Q: What does r²SCAN+rVV10 give for orthorhombic BiTi8O7(010)/orthorhombic PbCl2(001)?
A: The minimum atom–atom distance between film and substrate is 2.57 angstrom and the dipole-induced potential shift at the interface is -0.518 eV.

Task: estimate the r²SCAN+SOC result for electrons as charge carriers in Ca4BiAsO in I4mm.
Answer: maximum S²σ/τ at room temperature for abs(S) ≥ 100 μV/K 2.9 ×10¹⁰ W/(m K² s), maximum S²σ/τ at 600 K for abs(S) ≥ 100 μV/K 8.4 ×10¹⁰ W/(m K² s) and maximum S²σ/τ at 900 K for abs(S) ≥ 100 μV/K 21 ×10¹⁰ W/(m K² s)

Task: estimate the r²SCAN+rVV10 with HSE06 band edges result for interstitial Na in 2H-WSe2 in P63/mmc (in the growth that favours it most).
Answer: E_form (EF at midgap) 1.37 eV

Task: estimate the PBEsol result for an atomically thin sheet of BiOI.
Answer: EA 4.74 eV

Q: What does HISS give for the TiSe2 (001) surface in Fd-3m (5.0 Å film)?
A: The surface EA is 4.76 eV.

Q: What does r2SCAN give for the MgNb2O4 (011) surface in Pbcm (half a layer of Nb termination above 2 O)?
A: The height of occupied surface states above the valence-band maximum (VBM) is 0.33 eV, the depth of empty surface states below the conduction band minimum is 0.71 eV and the isotropic surface stress f (tensile positive) is 1.8 N/m.

Q: What does r2SCAN give for CaNi2P2 in P4/nmm (remark: metallic, and in good metals electrons carry most of the heat)?
A: The Pugh's ratio B/G is 2.24, the longitudinal wave velocity is 6.27 km/s, the shear-wave speed cs is 3.32 km/s, the average speed of sound is 3.71 km/s, the Debye characteristic temperature is 454 K and the minimum phonon thermal conductivity is 1.2 W/(m·K).

Q: What does r²SCAN+U give for NiIrO4 in P2/c?
A: The E_hull is 39 meV/atom, the ρ is 8.46 g/cm^3 and the formation energy E_f calculated with spin–orbit coupling (SOC) is -0.977 eV/atom.